r2SCAN+rVV10 run on monoclinic RuRb₂Br₄Cl₂ (space group C2/m, #12) finished: electron density of states mass = 9.2 m_e, effective density of conduction states at 300 K = 7e+20 per cm³, distance to the next conduction band of its spin = 0.00 eV, hole mass = 4.9 m_e, hole density of states mass = 9.0 m_e, effective density of valence states at 300 K = 6.8e+20 per cm³
r2SCAN meta-GGA run on trigonal ZnCuLaAs₂ (space group P3m1, #156) finished: electron density of states mass = 1.0 m_e, effective density of conduction states at 300 K = 2.6e+19 per cm³, distance to the next conduction band = 1.31 eV, hole mass = 0.32 m_e, hole density of states mass = 0.67 m_e, effective density of valence states at 300 K = 1.4e+19 per cm³
r2SCAN+rVV10 run on hexagonal SrSHI (space group P6₃mc, #186) finished: electron density of states mass = 1.4 m_e, effective density of conduction states at 300 K = 4.4e+19 per cm³, distance to the next conduction band = 0.84 eV, hole mass = 2.6 m_e, hole density of states mass = 9.2 m_e, effective density of valence states at 300 K = 7e+20 per cm³
r2SCAN+U run on trigonal CrZnLiF₆ (space group P3̄1c, #163) finished: electron density of states mass = 7.2 m_e, effective density of conduction states at 300 K = 4.9e+20 per cm³, distance to the next conduction band of its spin = 0.03 eV, distance to the conduction bottom of the other spin = 0.87 eV, hole mass = 21 m_e, hole density of states mass = 22 m_e
r2SCAN+U run on SrCrO3 (space group P21/m) finished: electron density of states mass = 13 m_e, effective density of conduction states at 300 K = 1.1e+21 per cm³, distance to the next conduction band of its spin = 0.00 eV, hole mass = 3.7 m_e, hole density of states mass = 4.9 m_e, effective density of valence states at 300 K = 2.7e+20 per cm³
r2SCAN meta-GGA run on monoclinic Lu₂Na₂B₂TeO₁₀ (space group P2₁/c, #14) finished: electron density of states mass = 0.67 m_e, effective density of conduction states at 300 K = 1.4e+19 per cm³, distance to the next conduction band = 0.65 eV, hole mass = 20 m_e, hole density of states mass = 21 m_e, effective density of valence states at 300 K = 2.5e+21 per cm³
r2SCAN+U run on triclinic RbMnC₂O₆ (space group P1̄, #2) finished: electron density of states mass = 14 m_e, effective density of conduction states at 300 K = 1.3e+21 per cm³, distance to the next conduction band of its spin = 2.12 eV, hole mass = 13 m_e, hole density of states mass = 13 m_e, effective density of valence states at 300 K = 1.1e+21 per cm³
r2SCAN meta-GGA run on rhombohedral WLa₆O₁₂ (space group R3̄, #148) finished: electron density of states mass = 13 m_e, effective density of conduction states at 300 K = 1.2e+21 per cm³, distance to the next conduction band = 0.06 eV, hole mass = 5.6 m_e, hole density of states mass = 15 m_e, effective density of valence states at 300 K = 1.4e+21 per cm³
r2SCAN+rVV10 run on monoclinic C₈H₁₆N₆S₂ (space group C2/c, #15) finished: electron density of states mass = 4.0 m_e, effective density of conduction states at 300 K = 2e+20 per cm³, distance to the next conduction band = 0.32 eV, hole mass = 3.3 m_e, hole density of states mass = 3.0 m_e, effective density of valence states at 300 K = 1.3e+20 per cm³
r2SCAN+U run on orthorhombic Cr₂MnO₄ (space group Pnma, #62) finished: electron density of states mass = 4.6 m_e, effective density of conduction states at 300 K = 2.5e+20 per cm³, distance to the next conduction band of its spin = 0.00 eV, hole mass = 9.3 m_e, hole density of states mass = 9.9 m_e, effective density of valence states at 300 K = 7.8e+20 per cm³
r2SCAN meta-GGA run on hexagonal Bi₂Ge₃O₉ (space group P6₃/m, #176) finished: electron density of states mass = 0.90 m_e, effective density of conduction states at 300 K = 2.2e+19 per cm³, distance to the next conduction band = 0.65 eV, hole mass = 1.7 m_e, hole density of states mass = 1.7 m_e, effective density of valence states at 300 K = 5.3e+19 per cm³
r2SCAN meta-GGA run on NaLa2PaO6 (space group R3) finished: electron density of states mass = 29 m_e, effective density of conduction states at 300 K = 3.9e+21 per cm³, distance to the next conduction band = 0.51 eV, hole mass = 7.4 m_e, hole density of states mass = 17 m_e, effective density of valence states at 300 K = 1.7e+21 per cm³
r2SCAN+rVV10 run on Ca2EuSbBr3 (space group P4/mmm) finished: electron density of states mass = 0.87 m_e, effective density of conduction states at 300 K = 2e+19 per cm³, distance to the next conduction band of its spin = 0.00 eV, hole mass = 11 m_e, hole density of states mass = 4.6 m_e, effective density of valence states at 300 K = 2.5e+20 per cm³
r2SCAN meta-GGA run on orthorhombic Sc₂BaS₄ (space group Cmcm, #63) finished: electron density of states mass = 0.63 m_e, effective density of conduction states at 300 K = 1.3e+19 per cm³, distance to the next conduction band = 0.17 eV, hole mass = 0.95 m_e, hole density of states mass = 0.92 m_e, effective density of valence states at 300 K = 2.2e+19 per cm³
r2SCAN meta-GGA run on RbSb(AsO4)2 (space group P-3) finished: electron density of states mass = 0.63 m_e, effective density of conduction states at 300 K = 1.3e+19 per cm³, distance to the next conduction band = 2.18 eV, hole mass = 4.0 m_e, hole density of states mass = 6.8 m_e, effective density of valence states at 300 K = 4.5e+20 per cm³
r2SCAN+rVV10 run on orthorhombic PuAgRbS₃ (space group Cmcm, #63) finished: electron density of states mass = 6.4 m_e, effective density of conduction states at 300 K = 4.1e+20 per cm³, distance to the next conduction band of its spin = 0.00 eV, hole mass = 1.8 m_e, hole density of states mass = 2.9 m_e, effective density of valence states at 300 K = 1.2e+20 per cm³
r2SCAN meta-GGA run on orthorhombic Ga₆La₄O₁₅ (space group Ima2, #46) finished: electron density of states mass = 0.39 m_e, effective density of conduction states at 300 K = 6.2e+18 per cm³, distance to the next conduction band = 1.15 eV, hole mass = 13 m_e, hole density of states mass = 13 m_e, effective density of valence states at 300 K = 1.1e+21 per cm³
r2SCAN meta-GGA run on monoclinic BiSrLiS₃ (space group P2₁/m, #11) finished: electron density of states mass = 0.92 m_e, effective density of conduction states at 300 K = 2.2e+19 per cm³, distance to the next conduction band = 0.36 eV, hole mass = 1.3 m_e, hole density of states mass = 2.8 m_e, effective density of valence states at 300 K = 1.2e+20 per cm³
r2SCAN+rVV10 run on rhombohedral SrBaS₂ (space group R3m, #160) finished: electron density of states mass = 1.4 m_e, effective density of conduction states at 300 K = 4.1e+19 per cm³, distance to the next conduction band = 2.05 eV, hole mass = 0.65 m_e, hole density of states mass = 0.77 m_e, effective density of valence states at 300 K = 1.7e+19 per cm³
r2SCAN meta-GGA run on triclinic CrY₆Ge₂S₁₄ (space group P1, #1) finished: electron density of states mass = 7.4 m_e, effective density of conduction states at 300 K = 5e+20 per cm³, distance to the next conduction band of its spin = 0.01 eV, hole mass = 20 m_e, hole density of states mass = 7.0 m_e, effective density of valence states at 300 K = 4.6e+20 per cm³
r2SCAN+U run on rhombohedral PbMnSe₂O₈ (space group R32, #155) finished: electron density of states mass = 0.42 m_e, effective density of conduction states at 300 K = 6.8e+18 per cm³, distance to the next conduction band of its spin = 1.17 eV, distance to the conduction bottom of the other spin = 0.23 eV, hole mass = 4.7 m_e, hole density of states mass = 5.6 m_e
r2SCAN+rVV10 run on C13H13AgN4O4S (space group P-1) finished: electron density of states mass = 16 m_e, effective density of conduction states at 300 K = 1.6e+21 per cm³, distance to the next conduction band = 0.01 eV, hole mass = 14 m_e, hole density of states mass = 7.4 m_e, effective density of valence states at 300 K = 5e+20 per cm³
r2SCAN meta-GGA run on rhombohedral AlPb₄Sb₃O₁₃ (space group R3m, #160) finished: electron density of states mass = 0.29 m_e, effective density of conduction states at 300 K = 3.8e+18 per cm³, distance to the next conduction band = 1.35 eV, hole mass = 2.7 m_e, hole density of states mass = 10 m_e, effective density of valence states at 300 K = 8e+20 per cm³
r2SCAN meta-GGA run on monoclinic DyLiO₂ (space group P2₁/c, #14) finished: electron density of states mass = 0.47 m_e, effective density of conduction states at 300 K = 8.1e+18 per cm³, distance to the next conduction band = 1.28 eV, hole mass = 1.7 m_e, hole density of states mass = 5.7 m_e, effective density of valence states at 300 K = 3.4e+20 per cm³